Simulation summary

1. AgCoF3 [C2/m]: r2SCAN+U mean field temperature 52 K, Curie Weiss temperature -56 K, magnon bandwidth 9.3 meV, fastest magnon speed 5.2 km/s
2. Sr<sub>3</sub>CoRhO<sub>6</sub> [C2/c]: r2SCAN+U mean field temperature 82 K, Curie Weiss temperature 69 K
3. SrVO(PO<sub>4</sub>) [C2/c]: r2SCAN+U mean field temperature 424 K, Curie Weiss temperature 424 K, magnon bandwidth 229 meV
4. TaVRh2 [P4/mmm]: r²SCAN mean field temperature 420 K, Curie Weiss temperature -457 K, magnon bandwidth 142 meV
5. BaAg<sub>2</sub>MnV<sub>2</sub>O<sub>8</sub> [P-3]: r2SCAN+U mean field temperature 8.6 K, Curie Weiss temperature 8.5 K